DFT results

When Na₃Ca₃AlAs₄ (P6₃mc, No. 186) is calculated with r2SCAN+rVV10, the elastic constant (C11) is 75.5 GPa, the elastic constant (C12) is 28.9 GPa, the elastic constant (C13) is 20.7 GPa, the elastic constant (C33) is 83.4 GPa and the elastic constant (C44) is 21.6 GPa.

When Pm-3m YbIn(111) on P63/mmc Os(0001) is calculated with r2SCAN+rVV10, the work of separation is 3.04 J/m², the shortest distance across is 2.78 Å and the contact potential is -1.30 eV.

We ran r2SCAN on BaGdSi₄N₇ (P6₃mc, No. 186) and found that its other spins edge below the valence band top is 0.08 eV and its other spins edge above the conduction band bottom is 0.05 eV.

When CaMnOS (Pnma, No. 62) is calculated with r2SCAN, the energy above hull is 0.0 meV/atom, the cohesive energy is 4.98 eV/atom and the density is 3.28 g/cm³.

We ran PBEsol on Cu₂GeTe₃ (Imm2, No. 44) (+1% biaxial strain in the (010) plane) and found that its density of states within about 0.2 eV of the Fermi level is 0.193 states/eV per atom, its energy relative to the unstrained cell is 1.774 meV/atom and its mean in-plane stress, positive in tension is 1.032 GPa.

When FeCoNi₃ (Imm2, No. 44) is calculated with EAM (force field), the bulk modulus is 165 GPa.

We ran r2SCAN+rVV10 on Bi3S5 (P1) and found that its formation energy is -0.41 eV/atom.

We ran r2SCAN+rVV10 on FrYZnSe₃ (Cmcm, No. 63) and found that its energy above hull is 0.0 meV/atom, its density is 5.60 g/cm³ and its formation energy with spin-orbit coupling is -1.643 eV/atom.

When Sc₅Bi₄Te (I4/m, No. 87) is calculated with r2SCAN, the phonon energy below which half of the resistivity at 77 K lies is 19 meV.

We ran r2SCAN on an In₂Al₂PAs₃(112̄0) slab (P3m1, No. 156) (10.3 Å film) and found that its surface energy is 0.56 J/m2.

We ran HSE06 on an α-BaB₂O₄(101̄10) slab (terminated by O over BO, from the bulk band edges) and found that its surface electron affinity is 1.04 eV.

When Y2Mo2C3 (C2/m) is calculated with r2SCAN with the coupling to phonons, the Sommerfeld coefficient γ in r2SCAN is 4.03 mJ/(mol K²).

When migration of the hydrogen interstitial in ZnO (singly positive) is calculated with CCSD(T) embedded in RPA+ (remark: this method missed its lab check), the migration barrier (in all three dimensions) is 0.75 eV.

We ran r2SCAN on NaNiUS₃ (Cmcm, No. 63) and found that its states at the Fermi level per eV per atom of its element (Ni 3d) is 0.51, its states at the Fermi level per eV per atom of its element (U 6d) is 0.10, its states at the Fermi level per eV per atom of its element (U 5f) is 0.88 and its states at the Fermi level per eV per atom of its element (S 3p) is 0.070.

When a Nb_Ti center in Ca₂ZrTiSi₂O₁₀ (P1̄, No. 2) is calculated with r2SCAN with HSE06 band edges (remark: further charges may be stable), the zero phonon line (hole capture at charge 0) is 3.94 eV, the relaxation energy (hole capture at charge 0) is 1.00 eV, the mean phonon energy (hole capture at charge 0) is 87 meV, the lower bound on the Huang Rhys factor (hole capture at charge 0) is 11.5 and the emission peak if radiative (hole capture at charge 0) is 2.94 eV.

When Zn₃Se₂Te (Imm2, No. 44) is calculated with Stillinger-Weber (force field), the lowest optical phonon at the zone centre (negative if imaginary) is 89.89 cm⁻¹.